Simulation summary

PBEsol run on Na2TaNbO6 in R3 finished: cell volume V (hexagonal axes) = 356.5 Å³, number of formula units Z = 3
LAK run on orthorhombic InAlPAs in Pmm2, no. 25 finished: unit cell volume = 99.93 Å³, number of formula units Z = 1
Stillinger-Weber (force field) run on HgZnTe2 in P-4m2 finished: unit-cell volume = 123.7 Å³, number of atoms in the cell = 4, volume per atom = 30.92 Å³
r2SCAN+rVV10 run on cubic WRuSi in F4̄3m, no. 216 finished: conventional cell volume (12 atoms) = 194.1 Å³
PBE run on monoclinic AuIrF₈ in P2/m, no. 10 finished: unit cell volume (Z = 1) = 163.4 Å³
r2SCAN run on monoclinic Na(NH₃)NH₂ in Cc, no. 9 finished: unit cell volume = 309.4 Å³, number of atoms in the cell = 32
PBE run on La4Sb2O3 in P-6m2 finished: unit cell volume (Z = 1) = 227.3 Å³
SevenNet-l3i5 (machine-learned potential) run on cubic RuNi₂Ge in Fm3̄m, no. 225 finished: volume of the unit cell (Z = 4) = 203.0 Å³
MACE-MPA-0+D3(BJ) (machine-learned potential) run on tetragonal aluminum tantalate (AlTaO₄) in P4̄m2, no. 115 finished: unit cell volume = 59.84 Å³, number of formula units Z = 1
Stillinger-Weber (force field) run on tetragonal Zn₅STe₄ in I4̄, no. 82 finished: unit cell volume (20 atoms) = 529.9 Å³, volume per atom = 26.50 Å³
HSE06 run on PbB26O40 in C2 finished: unit-cell volume = 1347 Å³, number of atoms in the cell = 134
r2SCAN+D3(BJ) run on hexagonal TaMoRu₃Rh₃ in P6̄m2, no. 187 finished: conventional cell volume = 112.3 Å³, number of atoms in the cell = 8
PBEsol run on tetragonal ZrHfO₄ in I4₁/a, no. 88 finished: unit-cell volume (24 atoms) = 262.7 Å³, volume per atom = 10.95 Å³
optB86b-vdW run on orthorhombic PbBi in Cmcm, no. 63 finished: unit cell volume = 254.2 Å³, number of formula units Z = 4
HSE06 run on orthorhombic Ni₃PdCu in Cmcm, no. 63 (remark: doubtful) finished: unit-cell volume = 252.1 Å³, number of formula units Z = 4
PBEsol run on tetragonal SrCaCr₂O₈ in I4̄m2, no. 119 finished: volume of the unit cell = 345.3 Å³, number of formula units Z = 2